Computed values

GGA-PBE gives nickel phosphorus triselenide (NiPSe₃) [C2/m] a total magnetic moment per formula unit of 0.00 μB.

r²SCAN predicts that Ho6OsO12 [R-3] (remark: 4f moments left out; the magnetic order is undecided) has a total magnetic moment per formula unit of 2.00 μB.